Calculated properties

formula & space group & method & result \\
\hline
Fe₄GeAs₃(101) slab & Pm, No. 6 & r2SCAN meta-GGA & γ_surf 1.01 J/m2 \\
Sn₃Y₈GeTe₄ & R-3m, No. 166 & r2SCAN+rVV10 & Drude plasma energy ħΩ_p 1.44 eV; RMS Fermi velocity 4.16 ×10⁵ m/s; electrical resistivity times electron MFP 106 ×10⁻¹⁶ Ω m²; minimum plasma frequency 1.39 eV; largest principal plasma frequency 1.53 eV; electrical resistivity times electron mean free path (ρ·λ) for transport along the best axis 96.7 ×10⁻¹⁶ Ω m² \\
NiTb₂BaO₅ & Immm, No. 71 & r2SCAN+U & Ni quadrupolar coupling magnitude 51.4 MHz; highest pure quadrupole resonance frequency of nickel 25.7 MHz \\
Ge₃Te₂Se & P3m1, No. 156 & r2SCAN+rVV10 & rigidity modulus 27 GPa; E-modulus 67 GPa \\